{"formula": "cubic bismuth rhodium sulfide (BiRhS)", "sg": "P213", "xc": "r2SCAN + spin-orbit coupling", "remark": "The undoped crystal's own electrons and holes change the coefficient by 10 μV/K or more up to 10¹⁹ per cm³ at 600 K and up to 10²⁰ at 900 K, and the second set's often at heavier doping and lower temperature too. Those values hang on the gap, and on giving electrons and holes the same relaxation time. r2SCAN usually makes a gap too narrow. HSE06 gives these bands a gap of 0.74 eV", "undoped carriers of each sign (300 K) [per cm³]": 1.2e+16, "undoped carriers of each sign (600 K) [per cm³]": 3.2e+18, "undoped carriers of each sign (900 K) [per cm³]": 2.8e+19}
{"formula": "cubic intermetallic YCu4In", "sg": "F-43m", "xc": "HSE06 + spin-orbit coupling", "undoped carriers of each sign (300 K) [per cm³]": 3.2e+19, "undoped carriers of each sign (600 K) [per cm³]": 5.7e+19, "undoped carriers of each sign (900 K) [per cm³]": 9.7e+19}
{"formula": "tetragonal copper titanium telluride (Cu4TiTe4)", "sg": "I-42m", "xc": "r2SCAN + spin-orbit coupling", "remark": "The undoped crystal's own electrons and holes change the coefficient by 10 μV/K or more up to 10¹⁹ per cm³ at 900 K, and the second set's often at heavier doping and lower temperature too. Those values hang on the gap, and on giving electrons and holes the same relaxation time. r2SCAN usually makes a gap too narrow. HSE06 gives these bands a gap of 1.47 eV", "undoped carriers of each sign (600 K) [per cm³]": 1.8e+16, "undoped carriers of each sign (900 K) [per cm³]": 1.1e+18}
{"formula": "orthorhombic lanthanum rhodium oxide (LaRhO3)", "sg": "Pnma", "xc": "r2SCAN + spin-orbit coupling", "remark": "The undoped crystal's own electrons and holes change the coefficient by 10 μV/K or more up to 10¹⁸ per cm³ at 600 K and up to 10¹⁹ at 900 K, and the second set's often at heavier doping and lower temperature too. Those values, of which some even have their sign reversed, hang on the gap, and on giving electrons and holes the same relaxation time. r2SCAN usually makes a gap too narrow. HSE06 gives these bands a gap of 2.12 eV", "undoped carriers of each sign (600 K) [per cm³]": 1.7e+17, "undoped carriers of each sign (900 K) [per cm³]": 5.3e+18}
{"formula": "KLi2As", "sg": "Pmmn", "xc": "HSE06 + spin-orbit coupling", "undoped carriers of each sign (900 K) [per cm³]": 9.7e+15}
{"formula": "CaCd2As2", "sg": "P-3m1", "xc": "HSE06 + spin-orbit coupling", "undoped carriers of each sign (600 K) [per cm³]": 1.7e+15, "undoped carriers of each sign (900 K) [per cm³]": 6.7e+16}
{"formula": "rock-salt BiSc", "sg": "Fm-3m", "xc": "HSE06 + spin-orbit coupling", "undoped carriers of each sign (300 K) [per cm³]": 8e+20, "undoped carriers of each sign (600 K) [per cm³]": 8.2e+20, "undoped carriers of each sign (900 K) [per cm³]": 8.5e+20}
{"formula": "orthorhombic Ca5Te4S", "sg": "Immm", "xc": "r2SCAN + spin-orbit coupling", "undoped carriers of each sign (900 K) [per cm³]": 2.3e+15}
{"formula": "orthorhombic potassium palladium arsenide (K2PdAs2)", "sg": "Cmcm", "xc": "HSE06 + spin-orbit coupling", "undoped carriers of each sign (900 K) [per cm³]": 5.5e+16}
{"formula": "ZrAl3-type Pd3In", "sg": "I4/mmm", "xc": "r2SCAN + spin-orbit coupling", "remark": "The undoped crystal's own electrons and holes change the coefficient by 10 μV/K or more up to 10²¹ per cm³ at 300 K, up to 10²¹ at 600 K and up to 10²¹ at 900 K, and the second set's often at heavier doping and lower temperature too. Those values, of which some even have their sign reversed, hang on the overlap, and on giving electrons and holes the same relaxation time", "undoped carriers of each sign (300 K) [per cm³]": 1e+21, "undoped carriers of each sign (600 K) [per cm³]": 1.1e+21, "undoped carriers of each sign (900 K) [per cm³]": 1.3e+21}
{"formula": "rhombohedral thallium lutetium telluride (TlLuTe2)", "sg": "R-3m", "xc": "r2SCAN + spin-orbit coupling", "remark": "The undoped crystal's own electrons and holes change the coefficient by 10 μV/K or more up to 10¹⁸ per cm³ at 900 K, and the second set's often at heavier doping and lower temperature too. Those values hang on the gap, and on giving electrons and holes the same relaxation time. r2SCAN usually makes a gap too narrow. HSE06 gives these bands a gap of 0.79 eV", "undoped carriers of each sign (600 K) [per cm³]": 1e+17, "undoped carriers of each sign (900 K) [per cm³]": 1.4e+18}
{"formula": "vysotskite (PdS)", "sg": "P42/m", "xc": "HSE06 + spin-orbit coupling", "undoped carriers of each sign (600 K) [per cm³]": 2.4e+16, "undoped carriers of each sign (900 K) [per cm³]": 7.9e+17}
{"formula": "GdFeO3-type RhBiO3", "xc": "r2SCAN + spin-orbit coupling", "remark": "The undoped crystal's own electrons and holes change the coefficient by 10 μV/K or more up to 10¹⁹ per cm³ at 600 K and up to 10²⁰ at 900 K, and the second set's often at heavier doping and lower temperature too. Those values, of which some even have their sign reversed, hang on the gap, and on giving electrons and holes the same relaxation time. r2SCAN usually makes a gap too narrow. HSE06 gives these bands a gap of 1.65 eV", "undoped carriers of each sign (300 K) [per cm³]": 1.6e+15, "undoped carriers of each sign (600 K) [per cm³]": 1.6e+18, "undoped carriers of each sign (900 K) [per cm³]": 2.1e+19}
{"formula": "α-NaFeO2-type BiKS2", "xc": "HSE06 + spin-orbit coupling", "undoped carriers of each sign (900 K) [per cm³]": 2.1e+16}
{"formula": "monoclinic HgAgSbSe2", "sg": "P21/m", "xc": "r2SCAN + spin-orbit coupling", "remark": "The undoped crystal's own electrons and holes change the coefficient by 10 μV/K or more up to 10¹⁸ per cm³ at 300 K, up to 10¹⁹ at 600 K and up to 10²⁰ at 900 K, and the second set's often at heavier doping and lower temperature too. Those values, of which some even have their sign reversed, hang on the gap, and on giving electrons and holes the same relaxation time. r2SCAN usually makes a gap too narrow. HSE06 gives these bands a gap of 0.33 eV", "undoped carriers of each sign (300 K) [per cm³]": 2e+17, "undoped carriers of each sign (600 K) [per cm³]": 7.2e+18, "undoped carriers of each sign (900 K) [per cm³]": 3.6e+19}
{"formula": "AgCd2AlSe4", "sg": "I-42m", "xc": "r2SCAN + spin-orbit coupling", "undoped carriers of each sign (900 K) [per cm³]": 1.8e+16}
{"formula": "L12 ScAl3", "sg": "Pm-3m", "xc": "HSE06 + spin-orbit coupling", "undoped carriers of each sign (300 K) [per cm³]": 6e+21, "undoped carriers of each sign (600 K) [per cm³]": 6e+21, "undoped carriers of each sign (900 K) [per cm³]": 6e+21}
{"formula": "orthorhombic strontium nickel carbide (SrNiC2)", "sg": "Amm2", "xc": "r2SCAN + spin-orbit coupling", "remark": "The undoped crystal's own electrons and holes change the coefficient by 10 μV/K or more up to 10¹⁹ per cm³ at 300 K, up to 10²⁰ at 600 K and up to 10²¹ at 900 K, and the second set's often at heavier doping and lower temperature too. Those values, of which some even have their sign reversed, hang on the gap, and on giving electrons and holes the same relaxation time. r2SCAN usually makes a gap too narrow. HSE06 gives these bands a gap of 0.51 eV", "undoped carriers of each sign (300 K) [per cm³]": 4.9e+18, "undoped carriers of each sign (600 K) [per cm³]": 5.1e+19, "undoped carriers of each sign (900 K) [per cm³]": 1.5e+20}
{"formula": "Bi3InTe6", "sg": "R3m", "xc": "HSE06 + spin-orbit coupling", "undoped carriers of each sign (300 K) [per cm³]": 2.7e+18, "undoped carriers of each sign (600 K) [per cm³]": 9.5e+18, "undoped carriers of each sign (900 K) [per cm³]": 2.4e+19}
{"formula": "Ge4SeS3", "sg": "P-1", "xc": "HSE06 + spin-orbit coupling", "undoped carriers of each sign (900 K) [per cm³]": 8.9e+15}
{"formula": "rock-salt HoAs", "xc": "HSE06", "undoped carriers of each sign (300 K) [per cm³]": 2.8e+20, "undoped carriers of each sign (600 K) [per cm³]": 2.9e+20, "undoped carriers of each sign (900 K) [per cm³]": 3.1e+20}
{"formula": "tetragonal platinum aluminum phosphide (Pt5AlP)", "sg": "P4/mmm", "xc": "HSE06 + spin-orbit coupling", "undoped carriers of each sign (300 K) [per cm³]": 1.2e+21, "undoped carriers of each sign (600 K) [per cm³]": 1.2e+21, "undoped carriers of each sign (900 K) [per cm³]": 1.3e+21}
{"formula": "HgGaSbTe", "sg": "R3m", "xc": "HSE06 + spin-orbit coupling", "undoped carriers of each sign (300 K) [per cm³]": 2.7e+17, "undoped carriers of each sign (600 K) [per cm³]": 1.3e+18, "undoped carriers of each sign (900 K) [per cm³]": 3.6e+18}
{"formula": "orthorhombic platinum silicide (Pt3Si)", "sg": "Pnma", "xc": "r2SCAN + spin-orbit coupling", "remark": "The undoped crystal's own electrons and holes change the coefficient by 10 μV/K or more up to 10²¹ per cm³ at 300 K, up to 10²¹ at 600 K and up to 10²¹ at 900 K, and the second set's often at heavier doping and lower temperature too. Those values hang on the overlap, and on giving electrons and holes the same relaxation time", "undoped carriers of each sign (300 K) [per cm³]": 8.6e+20, "undoped carriers of each sign (600 K) [per cm³]": 9.9e+20, "undoped carriers of each sign (900 K) [per cm³]": 1.2e+21}
{"formula": "ZrCuSiAs-type LaZnAsO", "sg": "P4/nmm", "xc": "r2SCAN + spin-orbit coupling", "remark": "The undoped crystal's own electrons and holes change the coefficient by 10 μV/K or more up to 10¹⁸ per cm³ at 900 K, and the second set's often at heavier doping and lower temperature too. Those values hang on the gap, and on giving electrons and holes the same relaxation time. r2SCAN usually makes a gap too narrow. HSE06 gives these bands a gap of 1.21 eV", "undoped carriers of each sign (600 K) [per cm³]": 1.5e+16, "undoped carriers of each sign (900 K) [per cm³]": 4e+17}
{"formula": "wurtz-stannite CdCu2SiSe4", "xc": "r2SCAN + spin-orbit coupling", "remark": "The undoped crystal's own electrons and holes change the coefficient by 10 μV/K or more up to 10¹⁸ per cm³ at 900 K, and the second set's often at heavier doping and lower temperature too. Those values hang on the gap, and on giving electrons and holes the same relaxation time. r2SCAN usually makes a gap too narrow. HSE06 gives these bands a gap of 1.53 eV", "undoped carriers of each sign (600 K) [per cm³]": 9.8e+15, "undoped carriers of each sign (900 K) [per cm³]": 2.8e+17}
{"formula": "monoclinic barium aluminum phosphide (Ba3Al2P4)", "sg": "C2/c", "xc": "r2SCAN + spin-orbit coupling", "undoped carriers of each sign (900 K) [per cm³]": 3.1e+16}
{"formula": "CaPtGe2", "sg": "Immm", "xc": "HSE06 + spin-orbit coupling", "undoped carriers of each sign (300 K) [per cm³]": 3.9e+21, "undoped carriers of each sign (600 K) [per cm³]": 3.9e+21, "undoped carriers of each sign (900 K) [per cm³]": 3.9e+21}
{"formula": "rhombohedral yttrium silver telluride (YAg3Te3)", "sg": "R-3", "xc": "HSE06 + spin-orbit coupling", "undoped carriers of each sign (900 K) [per cm³]": 6.9e+15}
{"formula": "cubic Cd4Te3Se", "sg": "P-43m", "xc": "HSE06 + spin-orbit coupling", "undoped carriers of each sign (600 K) [per cm³]": 1.4e+14, "undoped carriers of each sign (900 K) [per cm³]": 1.2e+16}
{"formula": "cubic intermetallic MoZn7", "sg": "Fm-3m", "xc": "r2SCAN + spin-orbit coupling", "remark": "The undoped crystal's own electrons and holes change the coefficient by 10 μV/K or more up to 10²¹ per cm³ at 300 K, up to 10²¹ at 600 K and up to 10²¹ at 900 K, and the second set's often at heavier doping and lower temperature too. Those values hang on the overlap, and on giving electrons and holes the same relaxation time. HSE06 gives these bands no gap", "undoped carriers of each sign (300 K) [per cm³]": 3.9e+21, "undoped carriers of each sign (600 K) [per cm³]": 3.8e+21, "undoped carriers of each sign (900 K) [per cm³]": 3.9e+21}
{"formula": "tetragonal ZnCa2SbN", "sg": "P4/mmm", "xc": "r2SCAN + spin-orbit coupling", "remark": "The undoped crystal's own electrons and holes change the coefficient by 10 μV/K or more up to 10²¹ per cm³ at 300 K, up to 10²¹ at 600 K and up to 10²¹ at 900 K, and the second set's often at heavier doping and lower temperature too. Those values hang on the overlap, and on giving electrons and holes the same relaxation time. r2SCAN can close a real gap. HSE06 gives these bands no gap", "undoped carriers of each sign (300 K) [per cm³]": 3.5e+20, "undoped carriers of each sign (600 K) [per cm³]": 3.8e+20, "undoped carriers of each sign (900 K) [per cm³]": 4.1e+20}